Computed values

We ran HSE06 on a magnesium substitutional on copper (MgCu) in tetragonal Cu2GaBS4 in No. 82 (on the 2c site with fractional coordinates (0, 0.5, 0.25)) and found that its (+/-) thermodynamic transition level above the valence band edge is 2.38 eV and its (+/-) thermodynamic transition level below the conduction band edge is 0.70 eV.

We ran HSE06 on Sb on Ge's site in PtIn6Ge2O9 in Fm-3m and found that its (+/-) thermodynamic transition level above the valence band edge is 1.77 eV and its (+/-) thermodynamic transition level below the conduction band edge is 0.77 eV.

When P on Si's site in chalcopyrite BeSiAs2 in I-42d is calculated with r2SCAN with HSE06 band edges, the (+/0) thermodynamic transition level above the valence band edge is 1.27 eV and the (+/0) thermodynamic transition level below the conduction band edge is 0.39 eV.

We ran HSE06 on interstitial tantalum (Ta_{i}) in t-ZrO2 and found that its (5+/3+) thermodynamic transition level above the valence band edge is 3.36 eV, its (5+/3+) thermodynamic transition level below the conduction band edge is 2.36 eV, its (3+/+) thermodynamic transition level above the valence band edge is 3.73 eV and its (3+/+) thermodynamic transition level below the conduction band edge is 1.99 eV.

When Br on Se's site in Ta2Pd3Se8 in Pbam (site 4h at 0.07 0.38 0.5) is calculated with HSE06, the (+/0) thermodynamic transition level above the valence band edge is 0.92 eV and the (+/0) thermodynamic transition level below the conduction band edge is 0.31 eV.

We ran r2SCAN+rVV10 with HSE06 band edges on a strontium substitutional on silver (SrAg) in tetragonal AgCu2NbSe4 in No. 111 and found that its (+/0) thermodynamic transition level above the valence band edge is 1.60 eV and its (+/0) thermodynamic transition level below the conduction band edge is 0.42 eV.

We ran r2SCAN with HSE06 band edges on a barium vacancy (VBa) in cubic Ba2GaNbO6 in No. 225 and found that its (-/2-) thermodynamic transition level above the valence band edge is 0.79 eV and its (-/2-) thermodynamic transition level below the conduction band edge is 4.02 eV.

We ran HSE06 on a selenium-on-germanium antisite defect (SeGe) in cristobalite-like GeSe2 in No. 122 and found that its (2+/0) thermodynamic transition level above the valence band edge is 0.67 eV, its (2+/0) thermodynamic transition level below the conduction band edge is 1.79 eV, its (0/-) thermodynamic transition level above the valence band edge is 1.59 eV, its (0/-) thermodynamic transition level below the conduction band edge is 0.87 eV, its (-/2-) thermodynamic transition level above the valence band edge is 1.93 eV and its (-/2-) thermodynamic transition level below the conduction band edge is 0.53 eV.

We ran PBE0 on the vacancy–phosphorus complex (VO–PSi) in hafnon (HfSiO4) and found that its (3+/+) thermodynamic transition level above the valence band edge is 2.73 eV, its (+/-) thermodynamic transition level above the valence band edge is 6.15 eV and its (-/3-) thermodynamic transition level above the valence band edge is 6.28 eV.

When the vacancy–antimony complex (VSn–SbSn) in rutile SnO2 in No. 136 is calculated with HSE06 (remark: Sb_Sn–v_Sn(+1) can rearrange into a lower defect; the host may rearrange around Sb_Sn–v_Sn(+1); the host may rearrange around Sb_Sn–v_Sn(0); Sb_Sn–v_Sn can rearrange into a lower defect), the (+/0) thermodynamic transition level above the valence band edge is 1.42 eV and the (+/0) thermodynamic transition level below the conduction band edge is 1.42 eV.

When a magnesium vacancy (VMg) in trigonal Mg4Sb2O9 in No. 165 (4d site at (1/3, 2/3, 0.31)) is calculated with r2SCAN with HSE06 band edges, the (-/2-) thermodynamic transition level above the valence band edge is 2.30 eV and the (-/2-) thermodynamic transition level below the conduction band edge is 2.52 eV.

When Mn on La's site in La3AgSiSe7 in P63 is calculated with HSE06, the (0/-) thermodynamic transition level above the valence band edge is 0.23 eV and the (0/-) thermodynamic transition level below the conduction band edge is 2.13 eV.